DFT results

Rh2MnSb (I4/mmm) by GGA-PBEsol → current weighted mean free path at 300 K 14 nm, currents spin polarisation towards the majority 71 %
Y2Fe17C3 (#166) by GGA-PBEsol → current weighted mean free path at 300 K 2.8 nm, currents spin polarisation towards the majority 82 %
Cu3Au-type Ni3In by GGA-PBEsol → current weighted mean free path at 300 K 16 nm, currents spin polarisation towards the majority 48 %